Simulation summary

formula, space group, system, functional, frequency of the lowest Γ-point optical mode (negative values denote imaginary frequencies) [cm⁻¹]
LaAgOSe, P4/nmm, -1% uniaxial strain along [001], DFT-HSE06, 45.35
tetragonal Ba-Sr-La-Sn compound Ba₅SrLa₂Sn₈, I4/mmm, -, DFT-PBEsol, 26.54